First-principles data

Q: What does r2SCAN+rVV10 give for the (103) surface of LiLaBi2 [P4/nmm]?
A: The surface energy is 0.84 J/m².

Q: What does r2SCAN+rVV10 give for the (100) surface plane of orthorhombic BeCdS2 [Pna21]?
A: The surface energy is 0.62 J/m².

Q: What does r2SCAN+rVV10 give for the (100) surface plane of monoclinic OsRhSbTeS2 [P21]?
A: The surface energy is 1.36 J/m².

Q: What does r2SCAN give for the (20-23) surface plane of hexagonal SnHfRh2 [P63/mmc]?
A: The surface energy is 1.75 J/m².

Task: estimate the r2SCAN result for the (172) surface of Sn2IF3 [Cmcm] (ending in Sn2IF3 over Sn2IF3).
Answer: surface energy 0.16 J/m²

Task: estimate the PBEsol result for the (010) surface of Ba2In2Bi2P [C2/m] (8.6 Å film).
Answer: surface energy 0.54 J/m²

Task: estimate the r2SCAN result for the (210) surface plane of orthorhombic VNbP [Pnma] (terminated by P over Nb).
Answer: surface energy 1.95 J/m²

Task: estimate the r2SCAN result for the (111) surface of CsCl-type LiHg [Pm-3m] (ending in half a plane of Hg over Li).
Answer: surface energy 0.66 J/m²